We ran Boltzmann equation in r²SCAN+rVV10 on RhSiSe (space group #14) (temperature: 300, grain: 20) and found that its mean lattice thermal conductivity at 300 K by the Boltzmann equation in r2SCAN is 23.99 W/(m K), its lattice thermal conductivity in its worst direction at 300 K by the Boltzmann equation in r2SCAN is 21.09 W/(m K), its ratio of the best direction's lattice thermal conductivity to the worst's at 300 K by the Boltzmann equation in r2SCAN is 1.33, its mean width of the phonons, as a share of their frequency, at 300 K by the Boltzmann equation in r2SCAN is 0.36 %, its share of the lattice thermal conductivity that is tunnelling between modes at 300 K by the Boltzmann equation in r2SCAN is 0.47 % and its mean lattice thermal conductivity in r2SCAN with dispersion forces at 300 K in grains of 20 nm is 5.38 W/(m K). We ran Boltzmann equation in r²SCAN+rVV10 on GaZn2AgS4 (space group #82) (temperature: 300) and found that its mean lattice thermal conductivity at 300 K by the Boltzmann equation in r2SCAN is 4.25 W/(m K), its lattice thermal conductivity in its worst direction at 300 K by the Boltzmann equation in r2SCAN is 3.54 W/(m K), its ratio of the best direction's lattice thermal conductivity to the worst's at 300 K by the Boltzmann equation in r2SCAN is 1.30, its mean width of the phonons, as a share of their frequency, at 300 K by the Boltzmann equation in r2SCAN is 1.52 % and its share of the lattice thermal conductivity that is tunnelling between modes at 300 K by the Boltzmann equation in r2SCAN is 2.69 %.